Calculated properties

formula; symmetry; method; remark; result
Ni2Cu3Al5; #123; SevenNet-l3i5 (machine-learned potential); doubtful: it relaxed to a cell whose proportions differ from the given one's by over 8%; "cell volume 129.1 Å³; number of formula units Z 1; volume per atom 12.91 Å³"
Hf6AlC7; #166; DFT (PBE); -; cell volume (hexagonal axes, Z = 3) 513.0 Å³
Cs2Hg3S4; #72; HSEsol; -; cell volume (36 atoms) 1037 Å³
Pb2SnTiO6; #6; DFT (PBE); -; "cell volume 137.7 Å³; number of formula units Z 1; volume per atom 13.77 Å³"
Sc4SbS2; #63; r²SCAN+rVV10; -; cell volume (Z = 4) 566.2 Å³
In2Ga2SbAs3; #156; HSE06 hybrid DFT; -; "cell volume 217.7 Å³; number of formula units Z 1"
Li2Pd3SN8; #166; DFT (PBE); -; "cell volume (hexagonal axes) 456.0 Å³; number of formula units Z 3; volume per atom 10.86 Å³"
CuRh5Al9; #146; r2SCAN meta-GGA; -; "cell volume (hexagonal axes) 684.7 Å³; number of formula units Z 3; volume per atom 15.22 Å³"
Mo6BC3; #38; DFT (PBEsol); -; "cell volume 218.4 Å³; number of formula units Z 2"
PNbO4; I41/a; SevenNet-0 (machine-learned potential); -; "cell volume (24 atoms) 236.7 Å³; volume per atom 9.863 Å³"
RbRuO3; R-3m; MACE-MPA-0 (machine-learned potential); -; cell volume (hexagonal axes, Z = 6) 481.9 Å³
SrBiBS4; #12; PET-OMAD-S (machine-learned potential); -; "cell volume 621.9 Å³; number of formula units Z 4; volume per atom 22.21 Å³"